Computed values

According to PBEsol, Zn6S5Se [C2/m] has a conventional cell volume (24 atoms) of 389.2 Å³. At the rev-vdW-DF2 level, CdCl2-type manganese chloride shows a conventional cell volume (hexagonal axes, 9 atoms) of 202.3 Å³. At the PBEsol level, Ru3PtNi2 [Pmma] shows a unit cell volume (12 atoms) of 152.8 Å³. According to PBE, Rb2AuF4 [P21/c] has a conventional cell volume of 321.0 Å³ and a number of formula units Z of 2. At the r²SCAN+rVV10 level, KPtSb [P63/mmc] shows a unit-cell volume of 176.9 Å³, a number of atoms in the cell of 6 and a volume per atom of 29.48 Å³. At the PBE+D4 level, CdZnSe2 [P3m1] shows a volume of the unit cell of 102.6 Å³ and a number of formula units Z of 1. At the vdW-DF level, MgLu2IrO6 [R-3] shows a volume of the unit cell (hexagonal axes, Z = 3) of 372.0 Å³. At the r²SCAN+D3(BJ) level, 1T-PtSe2 [P-3m1] shows a volume of the conventional unit cell (Z = 1) of 62.66 Å³. At the PBEsol level, NaAg3ZrSe2S2 [Cmm2] shows a unit cell volume (Z = 2) of 456.4 Å³. According to r2SCAN, Y2Ni3RhP4 [P-4m2] has a volume of the conventional unit cell of 146.2 Å³ and a number of atoms in the cell of 10. According to BEEF-vdW, Pd2AgCu3 [P4/mmm] has a conventional cell volume of 87.09 Å³ and a number of formula units Z of 1. According to r2SCAN, Li3TaS4 [P-43m] has a cell volume (Z = 1) of 222.5 Å³. According to r²SCAN+rVV10, Ca4LaTe5 [I4/mmm] has a unit cell volume (Z = 2) of 647.0 Å³. At the HSE06 level, Co3Ag2Cu3 [P3m1] shows a volume of the unit cell of 109.5 Å³ and a number of atoms in the cell of 8. According to r2SCAN, Ca3SiSe [Imma] has a conventional cell volume (Z = 4) of 618.6 Å³. According to GFN1-xTB (tight binding), InGaN2 [Cm] has a volume of the conventional unit cell of 357.8 Å³, a number of formula units Z of 6 and a volume per atom of 14.91 Å³. At the r²SCAN+rVV10 level, SrY4Se5 [C2/m] shows a cell volume V (Z = 2) of 494.0 Å³. At the r2SCAN level, EuPdCd [Pnma] shows a unit-cell volume of 280.0 Å³ and a number of atoms in the cell of 12. According to HSE06, Dion–Jacobson layered perovskite CsBiNb2O7 has a unit cell volume (Z = 2) of 345.0 Å³. At the LDA level, L21 FeCo2Ge shows a cell volume V of 173.6 Å³, a number of formula units Z of 4 and a volume per atom of 10.85 Å³. At the r2SCAN level, Na6OSe2 [P-3m1] shows a unit-cell volume (9 atoms) of 179.6 Å³. According to PET-OMAD-S+D3(BJ) (machine-learned potential), C6H10N4O [P-1] has a volume of the unit cell of 400.9 Å³ and a number of formula units Z of 2. According to r2SCAN, CaPt2Zn3 [Cmcm] has a conventional cell volume of 445.7 Å³, a number of atoms in the cell of 24 and a volume per atom of 18.57 Å³. At the PBEsol level, SiGe [P3m1] shows a unit cell volume of 169.8 Å³ and a number of formula units Z of 4. According to r2SCAN, GePb3C3Sn [Amm2] has a unit cell volume of 336.4 Å³, a number of formula units Z of 2 and a volume per atom of 21.02 Å³. At the MACE-MPA-0 (machine-learned potential) level, YBiO2Se [Cmcm] shows a unit-cell volume of 372.6 Å³, a number of formula units Z of 4 and a volume per atom of 18.63 Å³. According to LAK, Zr2N2O [I4/mmm] has a unit cell volume of 181.3 Å³ and a number of formula units Z of 2. At the r2SCAN level, lithium cadmium vanadate [Cmcm] shows a volume of the conventional unit cell of 343.3 Å³ and a number of atoms in the cell of 28. At the r²SCAN-L level, Sc3Ir2Zn [P4/mmm] shows a unit-cell volume of 103.6 Å³ and a number of formula units Z of 1. At the optB88-vdW level, RuRh [P-3m1] shows a unit cell volume (Z = 2) of 56.56 Å³. According to r²SCAN+rVV10, BiSbSeS3 [C2/m] has a unit cell volume (Z = 4) of 596.9 Å³. At the PET-MAD-S 1.6 (machine-learned potential) level, CdSnBe2Te4 [C2] shows a cell volume (Z = 2) of 463.2 Å³.